Task: estimate the r²SCAN result for Al₃NP₂ in P3m1 (-0.8% biaxial strain in the (11-20) plane).
Answer: energy relative to the unstrained cell 1.603 meV/atom and mean in-plane stress, positive in tension -1.863 GPa

Q: What does PET-OMat-S (machine-learned potential) give for NaCl (table salt) (+1.6% uniaxial strain along [110])?
A: The energy relative to the unstrained cell is 0.626 meV/atom and the uniaxial stress, positive in tension is 0.530 GPa.

Q: What does MACE-MPA-0 (machine-learned potential) give for bct indium (+2.4% uniaxial strain along [100], other dimensions held) (remark: doubtful)?
A: The energy relative to the unstrained cell is 1.616 meV/atom and the uniaxial stress, positive in tension is 0.785 GPa.

Task: estimate the DFT-LDA result for BaZnOS (barium zinc oxysulfide) in Cmcm (-2% uniaxial strain along [100]).
Answer: energy relative to the unstrained cell 2.697 meV/atom and uniaxial stress, positive in tension -2.349 GPa